compound & system & method & work function Φ [eV] \\
\hline
niobium(IV) selenide (NbSe2) & neutral vacant Se site in a sheet, 36-atom simulation cell & PBE & 5.10 \\
HfS2TaTe2 & two-dimensional structure & PBEsol & 4.66 \\